First-principles data

Q: What does r²SCAN give for the (001) KBi5S8 surface (Cm, monoclinic)?
A: The surface formation energy is 0.26 J/m^2.

Q: What does r²SCAN give for the (321) Cu6Zn7Al4Se16 surface (I-43m, cubic)?
A: The surface formation energy is 0.58 J/m^2.

Task: estimate the r2SCAN+rVV10 result for the (10-18) Y3O3ClF2 surface (P-3m1, trigonal).
Answer: surface formation energy 0.69 J/m^2

Task: estimate the r²SCAN result for the (103) Ta2Ge surface (I4/mmm, tetragonal).
Answer: surface formation energy 1.88 J/m^2

Task: estimate the r2SCAN+U result for the (110) clinopyroxene SrCoGe2O6 surface (terminated by O over CoO).
Answer: surface formation energy 0.85 J/m^2

Q: What does r²SCAN give for the (201) TaMo2B2 surface (P4/mbm, tetragonal) (terminated by B over Mo)?
A: The surface formation energy is 2.67 J/m^2.

Q: What does r2SCAN+SOC give for the (11-20) surface of Ta2CN (P-6m2) (5.9 Å film) (remark: doubtful: it includes the strain energy of another functional's geometry)?
A: The surface formation energy is 2.99 J/m^2.

Q: What does r²SCAN give for the (001) Sc2GeTe surface (P4/nmm, tetragonal)?
A: The surface formation energy is 0.17 J/m^2.

Q: What does r²SCAN give for the (111) Zn7AuTa16O48 surface (C2/m, monoclinic)?
A: The surface formation energy is 1.27 J/m^2.

Task: estimate the r²SCAN result for the (100) PmCu2BS4 surface (Ama2, orthorhombic) (remark: may be polar).
Answer: surface formation energy 0.78 J/m^2

Q: What does HSE12s give for the (100) C49 ZrSi2 surface (3.7 Å thin film) (remark: doubtful: it includes the strain energy of another functional's geometry)?
A: The surface formation energy is 2.11 J/m^2.

Q: What does r²SCAN give for the (010) ZrRhSi2 surface (Pnma, orthorhombic)?
A: The surface formation energy is 1.62 J/m^2.

Task: estimate the HSE result for the (100) Ti4TaN4 surface (I4/m, tetragonal) (10.0 Å thin film) (remark: doubtful: it includes the strain energy of another functional's geometry).
Answer: surface formation energy 2.43 J/m^2

Q: What does r²SCAN give for the (100) Ba2CrO5 surface (C2/m, monoclinic) (terminated by O over Cr)?
A: The surface formation energy is 0.47 J/m^2.

Q: What does r²SCAN give for the (001) Bi2Ge2O7 surface (C2/m, monoclinic) (terminated by half a plane of Bi over 3 O)?
A: The surface formation energy is 0.49 J/m^2.

Q: What does r²SCAN give for the (100) Pb3ZrTi2O9 surface (Pmm2, orthorhombic)?
A: The surface formation energy is 0.85 J/m^2.